Calculated properties

## triclinic Li$_3$BP$_2$O$_8$ (space group P$\bar{1}$, no. 2), evaluated at temperature T = 600 K
DFT-r2SCAN results
lattice contribution to the thermal conductivity along a within one grain of size 100 nm: 2.0 W/(m K)
κ$_L$ ∥ b (within one 100 nm grain): 2.0 W/(m K)
lattice thermal conductivity κ$_L$ of an individual 100 nm crystallite along the c axis: 2.1 W/(m K)

## rhombohedral MgTe$_6$O$_{13}$ (space group R$\bar{3}$, no. 148), evaluated at temperature T = 600 K
DFT-r2SCAN results
lattice contribution to the thermal conductivity along a within one grain of size 100 nm: 1.1 W/(m K)
κ$_L$ ∥ b (within one 100 nm grain): 1.1 W/(m K)
lattice thermal conductivity κ$_L$ of an individual 100 nm crystallite along the c axis: 0.91 W/(m K)

## tetragonal BaSeS$_2$ (space group P$\bar{4}$2$_1$m, no. 113), evaluated at temperature T = 600 K
r2SCAN+rVV10 results
lattice contribution to the thermal conductivity along a within one grain of size 100 nm: 0.85 W/(m K)
κ$_L$ ∥ b (within one 100 nm grain): 0.85 W/(m K)
lattice thermal conductivity κ$_L$ of an individual 100 nm crystallite along the c axis: 0.83 W/(m K)

## tetragonal Ba$_2$MnTaO$_6$ (space group I4/mmm, no. 139), evaluated at temperature T = 300 K
r2SCAN+U results
lattice contribution to the thermal conductivity along a within one grain of size 100 nm: 5.1 W/(m K)
κ$_L$ ∥ b (within one 100 nm grain): 5.1 W/(m K)
lattice thermal conductivity κ$_L$ of an individual 100 nm crystallite along the c axis: 4.0 W/(m K)

## Ni3(AsO4)2 (space group P-1), at 300 K
r2SCAN+U results
lattice contribution to the thermal conductivity along a within one grain of size 100 nm: 4.3 W/(m K)
κ$_L$ ∥ b (within one 100 nm grain): 3.8 W/(m K)
lattice thermal conductivity κ$_L$ of an individual 100 nm crystallite along the c axis: 3.6 W/(m K)

## tetragonal ZnInAlSe$_4$ (space group I$\bar{4}$, no. 82), evaluated at temperature T = 300 K
r2SCAN+rVV10 results
lattice contribution to the thermal conductivity along a within one grain of size 100 nm: 3.1 W/(m K)
κ$_L$ ∥ b (within one 100 nm grain): 3.1 W/(m K)
lattice thermal conductivity κ$_L$ of an individual 100 nm crystallite along the c axis: 3.8 W/(m K)

## monoclinic Cr$_2$(PO$_4$)I (space group P2$_1$/c, no. 14), evaluated at temperature T = 600 K
r2SCAN+U results
lattice contribution to the thermal conductivity along a within one grain of size 100 nm: 1.3 W/(m K)
κ$_L$ ∥ b (within one 100 nm grain): 1.1 W/(m K)
lattice thermal conductivity κ$_L$ of an individual 100 nm crystallite along the c axis: 1.6 W/(m K)

## triclinic Hg$_2$Mo$_2$O$_7$ (space group P$\bar{1}$, no. 2), evaluated at temperature T = 300 K
DFT-r2SCAN results
lattice contribution to the thermal conductivity along a within one grain of size 100 nm: 2.2 W/(m K)
κ$_L$ ∥ b (within one 100 nm grain): 1.6 W/(m K)
lattice thermal conductivity κ$_L$ of an individual 100 nm crystallite along the c axis: 2.1 W/(m K)